Calculations on C5H9O3NS (P1) with r2SCAN+D4 yield a cell volume of 172.9 Å³ and a number of formula units Z of 1.
With r2SCAN+rVV10, we obtain for chalcopyrite AgTlTe2 a volume of the unit cell of 552.6 Å³, a number of atoms in the cell of 16 and a volume per atom of 34.54 Å³.
With MACE-MPA-0 (machine-learned potential), we obtain for PtSiGe (I-4) a unit-cell volume of 421.6 Å³ and a number of formula units Z of 8.
With DFT (PBEsol), we obtain for intermetallic ReNi2 (Cmcm) a volume of the conventional unit cell (12 atoms) of 140.0 Å³ and a volume per atom of 11.67 Å³.
With DFT (r2SCAN), we obtain for the mercury zinc telluride HgZnTe2 (P3m1) a cell volume of 127.8 Å³ and a number of atoms in the cell of 4.
Calculations on Sr6N2BiP (Fm-3m) with DFT (r2SCAN) yield a conventional cell volume (Z = 4) of 1091 Å³.
Calculations on the lead zirconium tantalum oxide Pb2ZrTaO6 (P4/mmm) with AM05 yield a unit cell volume of 136.9 Å³, a number of atoms in the cell of 10 and a volume per atom of 13.69 Å³.
Calculations on NaBO2 (R-3m) with DFT (r2SCAN) yield a conventional cell volume (hexagonal axes) of 159.2 Å³, a number of formula units Z of 3 and a volume per atom of 13.27 Å³.
Calculations on the lead tin mercury sulfide PbSn2HgS4 (Cmmm) with PET-MAD-S 1.6 (machine-learned potential) yield a unit cell volume of 387.5 Å³ and a number of atoms in the cell of 16.
Calculations on SbAlBr6 (C2/m) with r2SCAN+D3(BJ) yield a unit cell volume of 1105 Å³ and a number of formula units Z of 4.
With r2SCAN+rVV10, we obtain for WSnS4 (P3m1) a unit-cell volume of 123.9 Å³, a number of formula units Z of 1 and a volume per atom of 20.65 Å³.
Calculations on Rb2NaLi3H6 (C2) with DFT (PBEsol) yield a cell volume V (Z = 2) of 338.2 Å³.